Simulation summary

We ran DFT (r2SCAN) on Na8SnSi6O18 (R-3m) and found that its distance to the convex hull is 0.0 meV atom⁻¹, its E_coh is 5.36 eV atom⁻¹, its mass density is 3.18 g/cm³ and its formation energy E_f calculated with spin–orbit coupling (SOC) is -2.602 eV atom⁻¹.
We ran r²SCAN+rVV10 on a Fm-3m Al(111)/R-3 ZnPtF6(01-12) junction (remark: this method failed a lab check: work of separation) and found that its ideal work of separation is 2.62 J/m².
When SmDyBr3 (C2/m) is calculated with r²SCAN+rVV10, the volume is 30.0 Å³/atom.
When CsBiSiO4 (P21/m) is calculated with r²SCAN shifted to the HSE06 gap, the optical absorption edge at 1 μm⁻¹ (direct transitions only) is 4.90 eV, the calculated excess of the optical onset over the energy gap is 0.05 eV, the optical absorption edge at 10 μm⁻¹ (direct transitions only) is 5.63 eV, the direct contribution to the absorption coefficient at 589 nm is 0.00 per μm and the ideal solar cell efficiency η (thickness L = 0.5 μm, direct absorption) is 0.0 %.
When Rb4KTl3Cl8 (R-3m) is calculated with r²SCAN+rVV10, the bulk modulus B0 is 21 GPa.
When Ca2AgGaF8 (Cmmm) is calculated with DFT (r2SCAN), the C11 is 140 GPa, the C12 is 15.8 GPa, the C13 is 66.7 GPa, the C22 is 158 GPa, the C23 is 41.3 GPa and the C33 is 125 GPa.
When Nd2MoO6 (I41/acd) (at 300 K) is calculated with DFT (r2SCAN), the upper cut-off frequency enclosing 50% of the integrated spectral thermal conductivity κ(ω) for 100 nm grains is 94 cm-1 and the upper cut-off frequency enclosing 90% of the integrated spectral thermal conductivity κ(ω) for 100 nm grains is 449 cm-1.
When Ni2Co3O8 (P-1) is calculated with r²SCAN+U, the minimum Co–O interatomic distance is 1.79 Å and the minimum Ni–O interatomic distance is 1.93 Å.
We ran DFT (r2SCAN) on CaLaNiCu (Amm2) (-1.5% uniaxial strain along [001]) and found that its density of states within about 0.2 eV of the Fermi energy is 0.720 states/eV per atom, its average Fermi velocity is 3.557 10⁵ m/s, its total energy per atom referenced to zero strain is 0.460 meV atom⁻¹ and its applied uniaxial stress (σ > 0 for tension) is -0.515 GPa.
We ran vdW-DF-C09 on NaGaSbH (P63mc) and found that its volume is 21.8 Å³/atom.
When MgGaScSe2STe (P1) is calculated with hybrid DFT (HSE06), the electron band mass is 0.58 m₀.
When P213 CoSi(110) on I-42m Cu2ZnGeS4(110) is calculated with r²SCAN+rVV10, the shortest nearest-neighbor distance across the interface is 2.22 Å and the interface dipole barrier is -0.09 eV.
We ran DFT (PBEsol) on GaAlB2N4 (Amm2) ((001)-plane biaxial strain: -0.75%) and found that its volume is 8.1 Å³/atom.
We ran DFT (r2SCAN) on LaPdPO (P4/nmm) and found that its wavelength of the dip in R(λ) is 700 nm and its minimum reflectance of the dip is 12 %.
We ran r²SCAN+rVV10 with HSE06 band edges on zirconium incorporated on the praseodymium sublattice in Cs3Pr2PmS6 (C2/m) (remark: further charges may be stable) and found that its zero-phonon line (ZPL) for hole capture at q = 0 is 2.64 eV, its dFC (hole capture, initial charge state 0) is 0.36 eV, its average vibrational quantum for hole capture by a center of charge 0 is 32 meV, its lower-bound estimate of the Huang–Rhys parameter S for hole trapping in charge state 0 is 11.3, its classical activation energy for non-radiative capture of a hole by the defect with charge 0 is 3.68 eV and its luminescence band maximum for radiative capture of a hole by the defect with charge 0 is 2.29 eV.
When Y2Sc3Cu2 (C2/m) is calculated with DFT (r2SCAN), the net magnetization is 0.00 Bohr magnetons per atom.
When Ba3Si6O9N4 (P3) is calculated with r²SCAN shifted to the HSE06 gap, the optical absorption edge at 1 μm⁻¹ (direct transitions only) is 6.61 eV, the calculated excess of the optical onset over the energy gap is 0.56 eV, the optical absorption edge at 10 μm⁻¹ (direct transitions only) is 7.35 eV, the direct contribution to the absorption coefficient at 589 nm is 0.00 per μm and the ideal solar cell efficiency η (thickness L = 0.5 μm, direct absorption) is 0.0 %.
We ran r²SCAN+U on VWO4 (C2/m) and found that its formation energy from the elements is -2.26 eV atom⁻¹.
When Cd4SiGeO8 (F-43m) is calculated with DFT (PBEsol), the single-crystal elastic constant C44 is 50.03 GPa, the Poisson's ratio (Hill) is 0.361, the longitudinal wave speed cL in a polycrystal is 5.855 km/s, the polycrystalline shear wave velocity is 2.730 km/s and the elastic-constant Debye temperature TD is 398.8 K.
We ran r²SCAN+rVV10 on Pmmn Cu3Sn(100) on P42/mnm TaO2(100) and found that its ideal work of separation is 0.96 J/m², its shortest nearest-neighbor distance across the interface is 2.04 Å and its work function of the film minus that of the substrate is -0.04 eV.
When a (10-10) slab of CaIr2P2 (P3221) (outermost layer half a layer of P, subsurface Ca, from the bulk band edges) is calculated with hybrid DFT (HSE06), the surface ionization potential is 3.72 eV.
We ran r²SCAN+rVV10 on BiCl3 (P-31m) and found that its 6s-projected electron count per Bi site in the occupied bands is 2.0, its band center ε_6s − E_VBM of occupied Bi states is -8.81 eV, its 6p-projected electron count per Bi site in the occupied bands is 1.8, its 3p-projected electron count per Cl site in the occupied bands is 5.4 and its band center ε_3p − E_VBM of occupied Cl states is -1.74 eV.
We ran DFT (r2SCAN) on La5Mg (P-62m) and found that its intraband plasma frequency is 2.84 eV, its RMS Fermi velocity is 2.67 ×10⁵ m/s, its ρ·λ is 17.8 ×10⁻¹⁶ Ω m², its lowest free-carrier plasma energy is 2.77 eV, its largest principal value of ωp is 2.98 eV and its electrical resistivity times electron mean free path (ρ·λ) for transport along the best axis is 15.5 ×10⁻¹⁶ Ω m².
We ran DFT (r2SCAN) on Ir4PdAl5 (P4/mmm) and found that its density of electronic states at εF is 0.14 per eV per atom.